DFT results

Calculations on a-BO₀.₆N₀.₆ on a GaN substrate with dielectric-dependent PBE0 (remark: a learned potential made the glass) yield a computed insulator gap of 6.899 eV. With HSE06, we obtain for Na₂InVF₈ (Cmmm, no. 65) a computed least direct gap of 3.71 eV.